DFT results

Q: What does r2SCAN meta-GGA give for LaRu2Si2Y (P4mm, #99)?
A: The K0 is 86 GPa.

Q: What does r²SCAN+U give for Ba2FeLaO6 (Fm-3m, #225)?
A: The K0 is 131 GPa.

Task: estimate the r²SCAN+rVV10 result for CaTe8Ti4 (R-3m, #166).
Answer: K0 32 GPa

Q: What does DFT (PBEsol) give for Bi3Ca2Cd2K4Sb (Fmm2, #42)?
A: The K0 is 21 GPa.

Q: What does r²SCAN+U give for Ca3NiO6Ti (R-3c, #167)?
A: The K0 is 121 GPa.

Task: estimate the r2SCAN meta-GGA result for beta-MoSi2.
Answer: K0 222 GPa
As measured, MoSi2 (tetragonal, I4/mmm) has a bulk modulus of 191.8 GPa (sample density 5.991 g/cm3, about 96% dense).

Q: What does DFT (PBEsol) give for ErSiTa (P4/nmm, #129)?
A: The K0 is 123 GPa.

Q: What does r²SCAN+rVV10 give for PbS3Sn (Pnma, #62)?
A: The K0 is 37 GPa.

Task: estimate the r2SCAN meta-GGA result for B2LaRhRu2 (Cmmm, #65).
Answer: K0 218 GPa

Task: estimate the DFT (PBEsol) result for Au4CaLaPd6 (Immm, #71).
Answer: K0 137 GPa

Q: What does PET-OMAD-S (machine-learned potential) give for HfN6Nb3V2 (P3m1, #156)?
A: The K0 is 293 GPa.

Q: What does r2SCAN meta-GGA give for Ca3MgPd3 (Cmcm, #63)?
A: The K0 is 56 GPa.

Task: estimate the r²SCAN+rVV10 result for C5H8AgBrN2 (C2/c, #15).
Answer: K0 13 GPa

Q: What does r²SCAN+rVV10 give for Mn2Te6Ti (C2/m, #12)?
A: The K0 is 29 GPa.

Task: estimate the r2SCAN meta-GGA result for Be2O7P2 (Pnma, #62).
Answer: K0 61 GPa

Q: What does r2SCAN meta-GGA give for HfMgSc6 (P4/mmm, #123)?
A: The K0 is 57 GPa.